DFT results

| Compound | Space group | Theory | Remark | Result |
|---|---|---|---|---|
| Sc2InGaO6 | P-3m1 | MACE-MPA-0+D3(BJ) (machine-learned potential) | - | C44 65.58 GPa; Hill-averaged Poisson ratio 0.370; polycrystalline longitudinal sound velocity 6.551 km s⁻¹; isotropic aggregate VS 2.980 km s⁻¹; Debye temperature (elastic) 432.6 K |
| Au3Cu | I4/mmm | vdW-DF | - | C44 34.39 GPa |
| CoPdSi | P6_3/mmc | SevenNet-l3i5 (machine-learned potential) | - | C44 48.27 GPa; Hill-averaged Poisson ratio 0.397; polycrystalline longitudinal sound velocity 5.731 km s⁻¹; isotropic aggregate VS 2.366 km s⁻¹; Debye temperature (elastic) 344.0 K |
| Be2SnSiP4 | I-4 | PET-OMAD-S (machine-learned potential) | - | C44 65.21 GPa; Hill-averaged Poisson ratio 0.240; polycrystalline longitudinal sound velocity 6.773 km s⁻¹; isotropic aggregate VS 3.961 km s⁻¹; Debye temperature (elastic) 499.4 K |
| NbRhSi | F-43m | r²SCAN | - | C44 103.3 GPa; Hill-averaged Poisson ratio 0.316; polycrystalline longitudinal sound velocity 6.528 km s⁻¹; isotropic aggregate VS 3.386 km s⁻¹; Debye temperature (elastic) 439.6 K |
| Y2ZnC | P6_3/mmc | PET-OMat-S (machine-learned potential) | - | C44 10.55 GPa; Hill-averaged Poisson ratio 0.347; polycrystalline longitudinal sound velocity 3.995 km s⁻¹; isotropic aggregate VS 1.935 km s⁻¹; Debye temperature (elastic) 233.5 K |
| SrGa6 | P4/mmm | PET-MAD-S 1.6 (machine-learned potential) | - | C44 19.61 GPa; Hill-averaged Poisson ratio 0.279; polycrystalline longitudinal sound velocity 3.960 km s⁻¹; isotropic aggregate VS 2.192 km s⁻¹; Debye temperature (elastic) 264.4 K |
| HfTaNbAu | F-43m | HSE06 | - | C44 76.51 GPa; Hill-averaged Poisson ratio 0.340; polycrystalline longitudinal sound velocity 4.199 km s⁻¹; isotropic aggregate VS 2.066 km s⁻¹; Debye temperature (elastic) 261.9 K |
| LuNiPb | P6_3mc | PET-OMat-S (machine-learned potential) | - | C44 49.49 GPa; Hill-averaged Poisson ratio 0.312; polycrystalline longitudinal sound velocity 3.268 km s⁻¹; isotropic aggregate VS 1.707 km s⁻¹; Debye temperature (elastic) 206.4 K |
| Sc4RhCu2Ga | R-3m | PET-OMat-S (machine-learned potential) | - | C44 38.35 GPa; Hill-averaged Poisson ratio 0.312; polycrystalline longitudinal sound velocity 5.124 km s⁻¹; isotropic aggregate VS 2.676 km s⁻¹; Debye temperature (elastic) 342.6 K |
| Ti5FeZn4 | P4/mmm | SevenNet-l3i5 (machine-learned potential) | doubtful: it relaxed to a cell whose proportions differ from the given one's by over 8% | C44 62.94 GPa; Hill-averaged Poisson ratio 0.368; polycrystalline longitudinal sound velocity 5.236 km s⁻¹; isotropic aggregate VS 2.394 km s⁻¹; Debye temperature (elastic) 324.7 K |
| CuAl2-type CuIn2 | I4/mcm | PET-MAD-S 1.6 (machine-learned potential) | - | C44 11.59 GPa; Hill-averaged Poisson ratio 0.377; polycrystalline longitudinal sound velocity 3.311 km s⁻¹; isotropic aggregate VS 1.473 km s⁻¹; Debye temperature (elastic) 184.2 K |
| LaY2Al9 | R-3m | SevenNet-l3i5 (machine-learned potential) | - | C44 20.48 GPa; Hill-averaged Poisson ratio 0.370; polycrystalline longitudinal sound velocity 5.084 km s⁻¹; isotropic aggregate VS 2.309 km s⁻¹; Debye temperature (elastic) 284.1 K |
| Y4CNO2 | I4/mmm | MACE-MPA-0 (machine-learned potential) | - | C44 94.56 GPa; Hill-averaged Poisson ratio 0.218; polycrystalline longitudinal sound velocity 7.003 km s⁻¹; isotropic aggregate VS 4.208 km s⁻¹; Debye temperature (elastic) 564.0 K |
| Sc2RuNi | Fm-3m | PBEsol | - | C44 61.86 GPa; Hill-averaged Poisson ratio 0.312; polycrystalline longitudinal sound velocity 5.741 km s⁻¹; isotropic aggregate VS 2.999 km s⁻¹; Debye temperature (elastic) 400.2 K |
| Al4NPAs2 | P-42m | GFN1-xTB (tight binding) | - | C44 32.22 GPa; Hill-averaged Poisson ratio 0.323; hardness (Vickers, empirical estimate) 4.389 GPa; polycrystalline longitudinal sound velocity 5.781 km s⁻¹; isotropic aggregate VS 2.955 km s⁻¹; Debye temperature (elastic) 370.2 K |